Simulation summary

Calculations on YAuAs2 (Cmce, orthorhombic) with r²SCAN yield a computed band gap with SOC of 0.00 eV.

With r2SCAN+rVV10, we obtain for W2C(010) [Pbcn]/InGaZnO4(11-20) [R3m] a smallest cross-interface atomic separation of 1.96 Å and an interface dipole barrier of 0.70 eV.

With r2SCAN with spin–orbit coupling, we obtain for holes in Zr3Pd4Bi4 (I-42m) (remark: The undoped crystal's own electrons and holes change the coefficient by 10 μV/K or more up to 10¹⁹ per cm³ at 600 K and up to 10²⁰ at 900 K, and the second set's often at heavier doping and lower temperature too. Those values, of which some even have their sign reversed, hang on the gap, and on giving electrons and holes the same relaxation time. HSE06 gives these bands a gap of 0.54 eV) a Seebeck coefficient at room temperature and a carrier concentration of 1e+18 cm⁻³ of 548 μV/K, a Seebeck coefficient at room temperature and a carrier concentration of 1e+19 cm⁻³ of 351 μV/K, a Seebeck coefficient at room temperature and a carrier concentration of 1e+20 cm⁻³ of 167 μV/K and a Seebeck coefficient at room temperature and a carrier concentration of 1e+21 cm⁻³ of 64 μV/K.

Calculations on CsIn5(TeO3)4Br8 (P1, triclinic) with r2SCAN+rVV10 yield a magnetic moment of 0.00 Bohr magnetons per atom.

With r2SCAN+D4, we obtain for La4Se7S (P1) a computed bandgap of 0.38 eV.

With r2SCAN with HSE06 band edges, we obtain for a missing O atom in BaAl4O7 (Pnma, orthorhombic) (Wyckoff 8d, x = 0.11, y = 0.61, z = 0.65, optimal growth conditions for forming this defect) (remark: further charges may be stable) a formation energy for EF in the middle of the band gap of -1.05 eV.

With r2SCAN+rVV10, we obtain for SrTiO3(100) [Pm-3m]/KZnF3(100) [Pm-3m] a work of interfacial separation of 2.10 J/m², a smallest cross-interface atomic separation of 1.93 Å and an interface dipole barrier of -1.50 eV.

With r²SCAN, we obtain for CaLaCuAl7 (P4mm, tetragonal) a La 5d orbital occupancy per atom of 2.3, an occupied La 5d band center relative to the Fermi level of -2.43 eV, a La 4f orbital occupancy per atom of 0.2, an occupied La 4f band center relative to the Fermi level of -1.48 eV, a Cu 3d orbital occupancy per atom of 9.7 and an occupied Cu 3d band center relative to the Fermi level of -3.74 eV.

Calculations on pyrochlore thulium stannate with HSE06 yield a formation enthalpy of -2.67 eV atom⁻¹.

Calculations on BaMgRuGa2 (P4/mmm, tetragonal) with r²SCAN yield a bare Drude plasma energy of 3.22 eV, a minimum unscreened ħω_p over polarizations of 3.06 eV, a lowest plasmon energy ħω_pl of 11.86 eV, an interband absorption edge of 0.55 eV, an αs (opaque sample) of 61 % and a light transmittance τv of a 10 nm layer of 33 %.

With r2SCAN+rVV10, we obtain for BaAgScSe3 (Cmcm, orthorhombic) an electron effective mass for density of states calculations of 1.0 m_e, a NC (300 K) of 2.5e+19 per cm³, a spacing of the two lowest CBs of 0.08 eV, a hole effective mass mh* of 0.60 m_e, a hole density-of-states effective mass of 0.67 m_e and a Nv at room temperature of 1.4e+19 per cm³.

Calculations on Y2RuInC (P4/mmm, tetragonal) with r²SCAN yield an interband part of Im ε(ω) at a photon energy of 3 eV of 12 and an interband part of Im ε(ω) at a photon energy of 5 eV of 6.0.

With r²SCAN, we obtain for Li3In2 (R-3m, rhombohedral) a r2SCAN plasma frequency of 5.49 eV, a line resistivity at 8 nm linewidth and 300 K (square cross-section, r2SCAN) of 27.5 μΩ·cm, a ρph(77 K) from Ziman's resistivity formula of 1.89 μΩ·cm, an electron transport lifetime τtr at room temperature (Drude model, r2SCAN) of 13.9 fs, a phonon-limited (1/ρ)(dρ/dT) at room temperature from r2SCAN of 0.371 % per K and a maximum-to-minimum directional resistivity ratio from the r²SCAN functional of 1.55.

With r²SCAN, we obtain for NbMoB3 (Cmcm, orthorhombic) an elastic stiffness C44 of 232 GPa, an elastic stiffness C55 of 252 GPa and an elastic stiffness C66 of 233 GPa.

With LDA, we obtain for BaTe4O9 (C2/c, monoclinic) a static relative permittivity of 20.0. As measured, BaTe4O9 (phase not stated) has a static permittivity of 17.5 (ceramic, microwave frequency (GHz)).

With r2SCAN with spin–orbit coupling, we obtain for positive charge carriers (holes) in tin diselenide (Fd-3m, cubic) (remark: The undoped crystal's own electrons and holes change the coefficient by 10 μV/K or more up to 10¹⁹ per cm³ at 600 K and up to 10²⁰ at 900 K, and the second set's often at heavier doping and lower temperature too. Those values, of which some even have their sign reversed, hang on the gap, and on giving electrons and holes the same relaxation time. r2SCAN usually makes a gap too narrow. HSE06 gives these bands a gap of 0.92 eV) a Seebeck coefficient at 600 K and a carrier concentration of 1e+18 cm⁻³ of 94 μV/K, a Seebeck coefficient at 600 K and a carrier concentration of 1e+19 cm⁻³ of 554 μV/K, a Seebeck coefficient at 600 K and a carrier concentration of 1e+20 cm⁻³ of 383 μV/K and a Seebeck coefficient at 600 K and a carrier concentration of 1e+21 cm⁻³ of 188 μV/K.

With r²SCAN, we obtain for K3CuZn2F9 (C2/m, monoclinic) a spacing between the uppermost valence band and the next one of like spin of 0.58 eV.

Calculations on Ti3CrCo2 (P4/mmm) with r²SCAN yield an interband part of Im ε(ω) at a photon energy of 3 eV of 28 and an interband part of Im ε(ω) at a photon energy of 5 eV of 8.7.

With r²SCAN, we obtain for Mo8Zn55S (Fm-3m, cubic) (treated as non-magnetic) a crystallographic density Dx of 7.94 g/cm^3, a cohesive energy of the solid of 2.01 eV atom⁻¹ and a D(EF) of 0.271 per eV per atom.

Calculations on LaYPd4Sn2 (P-6m2, hexagonal) with r²SCAN yield a lightness (L*) of 63, a CIELAB a* (+ red, − green) of 13, a b* of -4 and a CIELAB chroma of 14.

Calculations on RbGeI2Br (Cm, monoclinic) with r2SCAN+rVV10 yield an energy offset between the first and second valence bands of 1.43 eV.

Calculations on In5Ga5Sn (P-6m2) with r²SCAN yield a lightness (L*) of 95, a CIELAB a* (+ red, − green) of 0.00, a b* of 0.00 and a CIELAB chroma of 1.

With HSE06, we obtain for K14Fe4O13 (P21/c, monoclinic) a computed bandgap of 3.41 eV.

Calculations on Ta on the Ti site in HfTiSe3Te (P21/m, monoclinic) (1 out of 4) with PET-OMAD-S (machine-learned potential) (remark: doubtful: it includes the strain energy of another functional's geometry) yield a substitutional energy of 1.00 eV.